Simulation summary

With r2SCAN with HSE06 band edges, we obtain for K on Ba's site in Ba3ZnON2 in P4/mmm (site 1a at 0 0 0, in the growth that favours it most) a formation energy (EF = Eg/2) of 1.19 eV.
Calculations on Zr on Bi's site in BiO(IO3) in Pca21 (in equilibrium with the phases into which the crystal would decompose) with r2SCAN+rVV10 with HSE06 band edges yield an E_f(q = +1, EF = E_VBM) of -0.20 eV, an E_f(q = 0, EF = E_VBM) of 2.54 eV and an E_f(q = -1, EF = E_VBM) of 4.44 eV.
Calculations on tetragonal H₅NdSr in I4₁md with r2SCAN yield a m* of holes parallel to the (001) plane of 0.34 m_e and a m*h,∥c of 0.26 m_e.
Calculations on the (101) surface of Sr3Ga2P4 in C2/c (ending in Ga over P, from the bulk band edges) with HSE06 yield a valence band maximum below the vacuum level of 3.9 eV.
Calculations on double perovskite Cs2NaScBr6 in Fm-3m with r2SCAN+D3(BJ)-ATM yield a low-frequency dielectric constant of 8.
With r2SCAN, we obtain for cubic B₁₂Pu in Fm3̄m a theoretical band gap of 0.1 eV.
Calculations on monoclinic ordered Sc₃In₁.₅Ga₀.₅ in P2₁/m with r2SCAN yield an electric field gradient Vzz at Ga of 1.13 ×10²¹ V/m², a η of the EFG at Ga of 0.98, an abs(CQ) for Ga of 4.68 MHz and a highest-frequency Ga NQR line of 2.69 MHz.
With PBEsol, we obtain for orthorhombic STe₂Zn₃ in C222 a harmonic mean of the directional hole effective masses of 0.331 m_e, a modulus of rigidity (Hill average) of 31.32 GPa, a VRH Young's modulus of 80.76 GPa, a νH of 0.289 and a speed of sound (longitudinal, polycrystalline) of 4.209 km s⁻¹.
Calculations on monoclinic CrF₄Ge in C2/c with PBEsol (remark: not the ground state) yield a lowest optical phonon frequency at Γ (imaginary shown as negative) of -161.6 cm⁻¹.
With r2SCAN, we obtain for monoclinic Cu₂Pd₅Zn₂ in Cm a Pd 4d PDOS at EF (states/eV/Pd atom) of 0.28, a Cu 3d PDOS at EF (states/eV/Cu atom) of 0.10 and a Zn 3d PDOS at EF (states/eV/Zn atom) of 0.005.
With r2SCAN+U, we obtain for CaCu3V4O12 in R-3 an electric field gradient Vzz at Ca of -0.38 ×10²¹ V/m², a η of the EFG at Ca of 0.42, an abs(CQ) for Ca of 0.374 MHz, a highest-frequency Ca NQR line of 0.079 MHz, an electric field gradient Vzz at Cu of -7.39 ×10²¹ V/m² and a η of the EFG at Cu of 0.10.
Calculations on Mg2MnSe3 in Imm2 with r2SCAN+rVV10 shifted to the HSE06 gap yield a direct absorption edge (α = 1 μm⁻¹) of 3.46 eV, a theoretical absorption onset relative to the band gap of 0.07 eV, a direct absorption edge (α = 10 μm⁻¹) of 3.87 eV, a direct optical absorption coefficient α at λ = 589 nm of 0.00 per μm and an ideal PCE at 0.5 μm absorber thickness (direct transitions only) of 1.5 %.
Calculations on the (101) surface of Ba2YFe3O8 in P4/mmm (ending in half a plane of O over O and BaFe) with r2SCAN+U yield a surface energy γ of 1.1 J/m^2.
Calculations on orthorhombic C₄H₈N₂O₂ in Pbca with r2SCAN+SOC yield an energy separation of the spin-split valence bands of 0.00 meV, a k-linear spin-splitting coefficient of the valence band of 0.00 eV Å, a conduction band spin-splitting energy of 0.00 meV and a SOC-induced spin-splitting parameter α (conduction band) of 0.00 eV Å.
Calculations on tetragonal NiPd₃Ru₄Si₄ in I4̄2m with HSE12 (remark: doubtful) yield an average volume per atom of 14 Å3/atom.
With r2SCAN, we obtain for tetragonal Ir₂PtV₃ in P4/mmm a mean V Bader volume of 9.4 Å³, a mean Ir Bader volume of 18.1 Å³ and a mean Pt Bader volume of 18.7 Å³.
Calculations on tetragonal CmIr₃P in I4mm with r2SCAN yield an ε2^inter(3 eV) of 17 and an ε2^inter(5 eV) of 8.4.
With r2SCAN+rVV10 with HSE06 band edges, we obtain for tellurium at the bismuth position in trigonal Bi₂Mg₂Sr in P3̄m1 (in the growth that favours it most) an E_f(q = +1, EF = E_VBM) of -0.31 eV and an E_f(q = 0, EF = E_VBM) of 0.81 eV.
Calculations on Y5NiAg4 in P4/mmm with r2SCAN yield an incompressibility of 75 GPa.
With r2SCAN, we obtain for tetragonal CuInPt₂ in P4/mmm a shortest Pt–Cu bond length of 2.77 Å and a shortest Pt–In bond length of 2.77 Å.
With SevenNet-l3i5 (machine-learned potential), we obtain for triclinic S₈SnTiWZr in P1̄ an average volume per atom of 22 Å3/atom.
With r2SCAN, we obtain for trigonal BiBr₆CsMg in P312 a theoretical min. direct gap of 3.998 eV.
With MACE-MPA-0+D3(BJ) (machine-learned potential), we obtain for monoclinic Br₂ISc in C2/m an enthalpy of formation of -1.9 eV per atom.
With r2SCAN+rVV10, we obtain for orthorhombic ordered Hg₀.₂₅Zn₀.₇₅Te in Pmn2₁ a formation energy relative to the convex hull of 9 meV atom⁻¹, a cohesive energy Ec of 2.41 eV per atom, a mass density of 6.36 g/cm^3 and a formation energy with SOC of -0.430 eV per atom.
With r2SCAN, we obtain for triclinic La₄O₁₂Ti₃ in P1̄ an electron occupation of the 2p subshell per oxygen atom of 4.8 and a centroid of the occupied O 2p PDOS (E_VBM = 0) of -2.01 eV.
Calculations on KBa2AcF8 in I-4m2 with r2SCAN yield an average volume per atom of 19 Å3/atom.
With r2SCAN, we obtain for SrRuO3 in P21/m (at 600 K) a third-order force as a percentage of the second-order force for classical thermal displacements of 22, a four-phonon scattering as a percentage of all scattering of heat-carrying phonons of 22 and a percentage of κ_lat carried by phonon coherences of 8.
Calculations on tetragonal O₄SiZr in I4₁/amd with r2SCAN yield an incompressibility of 226 GPa. Measurements on O4SiZr (I41/amd) find a bulk modulus of 225 GPa (zircon).
With r2SCAN, we obtain for monoclinic Mo₂NiPt₈ in C2/m a DOS at EF of 0.89 per eV per atom.
Calculations on monoclinic Au₉SrZn₃ in C2/m with r2SCAN yield a reflectance at 450 nm of 63 %, a reflectance at 550 nm of 72 %, a reflectance at 633 nm of 75 % and a reflectance at 650 nm of 75 %.
Calculations on tetragonal GaO₆TaV in P4₂nm with r2SCAN+U shifted to the HSE06 gap yield a direct absorption edge (α = 1 μm⁻¹) of 3.20 eV, a theoretical absorption onset relative to the band gap of 0.01 eV, a direct absorption edge (α = 10 μm⁻¹) of 4.30 eV, a direct optical absorption coefficient α at λ = 589 nm of 0.00 per μm and an ideal PCE at 0.5 μm absorber thickness (direct transitions only) of 2.1 %.
With r2SCAN+U, we obtain for tetragonal HfMnO₆Pt in P4₂nm a net magnetic moment μ of 0.0 μB per atom.